DFT results

compound & space group & case & method & result & lab value \\
\hline
Mg3Ga2S6 & R3 & p-type transport & HSE06+SOC & S at carrier concentration 1e+18 cm⁻³ and T = 600 K 717 uV/K; S at carrier concentration 1e+19 cm⁻³ and T = 600 K 518 uV/K; S at carrier concentration 1e+20 cm⁻³ and T = 600 K 320 uV/K; S at carrier concentration 1e+21 cm⁻³ and T = 600 K 125 uV/K & - \\
NaI & Fm-3m & - & BLYP & longitudinal acoustic velocity (v_L) 2.60 km/s; transverse elastic wave velocity 1.47 km/s; Debye temperature (Θ_D) 146 K & longitudinal speed of sound = 2.731 km/s (NaCl structure, polycrystal, derived from elastic constants and density, VRH average), transverse speed of sound = 1.518 km/s (NaCl structure, polycrystal, derived from elastic constants and density, VRH average), Debye temperature = 164 K (calorimetric, near 0 K, from T^3 law) \\